Simulation summary

- Pb7C in Amm2: r2SCAN volume of the conventional unit cell (16 atoms) 528.5 Å³
- Y10FeCd3 in P63/mmc: PBE volume of the conventional unit cell 782.6 Å³, number of formula units Z 2
- MgMoCu2 in P4/mmm: PET-OMat-S (machine-learned potential) volume of the conventional unit cell (4 atoms) 57.28 Å³, volume per atom 14.32 Å³
- ZrCo5Al2 in R-3m: r2SCAN (remark: doubtful) volume of the conventional unit cell (hexagonal axes) 305.2 Å³, number of formula units Z 3
- MoWGe2 in P21, No. 4: LDA volume of the conventional unit cell 119.6 Å³, number of formula units Z 2, volume per atom 14.95 Å³
- TlNiO3 in R3, No. 146: r2SCAN+U volume of the conventional unit cell (hexagonal axes) 326.1 Å³, number of formula units Z 6
- C12H8Br2MnN4 in Pnnm, No. 58: r2SCAN+rVV10 volume of the conventional unit cell (Z = 2) 713.9 Å³, volume per atom 13.22 Å³
- Ga4AlP3As2 in Cm, No. 8: GFN1-xTB (tight binding) volume of the conventional unit cell 453.7 Å³, number of atoms in the cell 20
- EuZnAl3 in F222, No. 22: PET-OMat-S (machine-learned potential) volume of the conventional unit cell 415.1 Å³, number of atoms in the cell 20
- YRu2Cd3 in P6/mmm, No. 191: r2SCAN volume of the conventional unit cell 119.3 Å³, number of formula units Z 1
- Cd2Ge2N3I3 in R3: PBEsol volume of the conventional unit cell (hexagonal axes, Z = 3) 699.6 Å³
- NiPtTe10 in C2/m: r2SCAN volume of the conventional unit cell 708.6 Å³, number of atoms in the cell 24